Calculated properties

chalcopyrite LiInTe2 (space group I-42d), carriers: electrons by PBEsol, with HSE06's band energies → acoustic phonon contribution to electron resistivity (to the nearest 5%) 0.00 %, DOS effective mass m*_d of electrons with HSE06 band energies 0.24 m₀